[PBEsol+DMFT] Co2CuSn intermetallic (space group P4/mmm): Sommerfeld parameter γ = 32.620 mJ/(mol K²)
[r²SCAN] strontium palladium gold germanide Sr2Pd4AuGe3 (space group P-4m2): convex hull distance ΔE_hull = 51 meV/atom, crystal binding energy relative to isolated atoms = 4.17 eV atom⁻¹, electronic DOS g(E_F) = 0.45 per eV per atom, γ_band = 10.6 mJ/(mol K²), crystal density = 8.36 g cm⁻³, formation energy with SOC = -0.666 eV atom⁻¹
[r²SCAN] Zr3Ni2RhAl3 intermetallic (space group P-62m): convex hull distance ΔE_hull = 24 meV/atom, crystal binding energy relative to isolated atoms = 5.47 eV atom⁻¹, electronic DOS g(E_F) = 0.57 per eV per atom, γ_band = 12.15 mJ/(mol K²), crystal density = 6.48 g cm⁻³
[r²SCAN] Cm2Ni2Cu (space group Immm): convex hull distance ΔE_hull = 0.0 meV/atom, crystal binding energy relative to isolated atoms = 4.44 eV atom⁻¹, electronic DOS g(E_F) = 0.52 per eV per atom, γ_band = 1.49 ×10⁻⁴ k_B/K per atom, crystal density = 12.45 g cm⁻³, total magnetic moment = 0.00 μB per formula unit